- La4BiAsTe2 [P2/m]: r2SCAN+rVV10 states at the Fermi level per eV per atom of its element (La 5d) 0.70, states at the Fermi level per eV per atom of its element (La 4f) 0.12, states at the Fermi level per eV per atom of its element (Bi 6s) 0.002, states at the Fermi level per eV per atom of its element (Bi 6p) 0.097, states at the Fermi level per eV per atom of its element (As 4s) 0.003, states at the Fermi level per eV per atom of its element (As 4p) 0.057
- NbV4Ir5 [P4/mmm]: DFT (r2SCAN) states at the Fermi level per eV per atom of its element (Nb 4d) 0.78, states at the Fermi level per eV per atom of its element (V 3d) 1.09, states at the Fermi level per eV per atom of its element (Ir 5d) 0.36
- Sc₈IrIn₃ [P6₃mc]: DFT (r2SCAN) states at the Fermi level per eV per atom of its element (Sc 3d) 0.24, states at the Fermi level per eV per atom of its element (Ir 5d) 0.044, states at the Fermi level per eV per atom of its element (In 5s) 0.005, states at the Fermi level per eV per atom of its element (In 5p) 0.062
- HfMn₂ [P6₃/mmc]: DFT (r2SCAN) states at the Fermi level per eV per atom of its element (Hf 5d) 0.64, states at the Fermi level per eV per atom of its element (Mn 3d) 0.51
- La₇Ni₁₆ [I4̄2m]: DFT (r2SCAN) states at the Fermi level per eV per atom of its element (La 5d) 0.47, states at the Fermi level per eV per atom of its element (La 4f) 0.047, states at the Fermi level per eV per atom of its element (Ni 3d) 0.38
- Y₃TeO₇ [Cmcm]: DFT (r2SCAN) states at the Fermi level per eV per atom of its element (Y 4d) 0.037, states at the Fermi level per eV per atom of its element (Te 5s) 0.47, states at the Fermi level per eV per atom of its element (Te 5p) 0.033, states at the Fermi level per eV per atom of its element (O 2p) 0.13
- TiCrIrAl [F4̄3m]: DFT (r2SCAN) states at the Fermi level per eV per atom of its element (Ti 3d) 0.65, states at the Fermi level per eV per atom of its element (Cr 3d) 1.61, states at the Fermi level per eV per atom of its element (Ir 5d) 0.24, states at the Fermi level per eV per atom of its element (Al 3p) 0.054
- Yb₂Ru₃Ga₁₀ [P4/mbm]: DFT (r2SCAN) states at the Fermi level per eV per atom of its element (Yb 5d) 0.35, states at the Fermi level per eV per atom of its element (Yb 4f) 2.66, states at the Fermi level per eV per atom of its element (Ru 4d) 0.71, states at the Fermi level per eV per atom of its element (Ga 4s) 0.024, states at the Fermi level per eV per atom of its element (Ga 4p) 0.22